CuAg2C3N3S3 in Cm, +3.6% biaxial (001) strain at constant perpendicular cell length by DFT-r2SCAN -> softest optical mode frequency at q = 0 (negative if unstable) 33.78 cm⁻¹, average high-frequency dielectric constant 3.541, isotropically averaged refractive index n(λ → ∞) 1.882
CsK2RbAu2P2 in Pm, (001)-plane biaxial strain: +1% by DFT-r2SCAN -> softest optical mode frequency at q = 0 (negative if unstable) 35.75 cm⁻¹
YNb2Ge2 in I4/mmm by DFT (LDA) -> softest optical mode frequency at q = 0 (negative if unstable) 138.1 cm⁻¹
NiAuIn2 in R3m by PET-OMat-S (machine-learned potential) -> softest optical mode frequency at q = 0 (negative if unstable) 44.73 cm⁻¹
Y2TeS in P63/mmc by DFT-HSE06 -> softest optical mode frequency at q = 0 (negative if unstable) 77.08 cm⁻¹
In4N2PSb in P3m1, (0001)-plane biaxial strain: -3% by CHGNet 0.3.0 (machine-learned potential) (remark: doubtful: it relaxed to a cell whose proportions differ from the given one's by over 8%) -> softest optical mode frequency at q = 0 (negative if unstable) 14.68 cm⁻¹
IrRhAgGa in F-43m, on the lattice of IrRhZnGa by DFT-r2SCAN -> softest optical mode frequency at q = 0 (negative if unstable) 164.0 cm⁻¹
BaSr2ZrSn2O9 in P3m1 by DFT-r2SCAN -> softest optical mode frequency at q = 0 (negative if unstable) -104.1 cm⁻¹